DFT results

BaAu4Zn6 (space group P-6m2)
functional: DFT-r2SCAN
volume of the conventional unit cell (11 atoms): 205.5 Å³

Ag2N2C2SO (space group Pm)
functional: r2SCAN+D3(BJ)
unit cell volume: 131.6 Å³
number of atoms in the cell: 8